Ca3 Mg1 Sr1 [Pm-3m] by r2SCAN => Mg magnetic moment 0.09 μB
Ca3 N6 Np2 U1 [C2/m] by r2SCAN => U magnetic moment 1.10 μB
Br6 Cs1 In2 Pu1 [P1] by r2SCAN+rVV10 => Pu magnetic moment 4.81 μB
Y6In2Al [P-62m] by r2SCAN => In magnetic moment -0.06 μB, Al magnetic moment -0.03 μB
Au1 Na4 Pu3 S8 [C2/m] by r2SCAN => Au magnetic moment -0.17 μB
Mn2 Na14 O9 [P-3] by r2SCAN+U => Mn magnetic moment 4.01 μB
NpCm2O6 [P-3m1] by r2SCAN+U => Np magnetic moment 1.82 μB, local magnetic moment on Cm 6.17 μB
Cl18 Cs2 Eu1 Ta6 [R-3] by r2SCAN+rVV10 => Eu magnetic moment 6.82 μB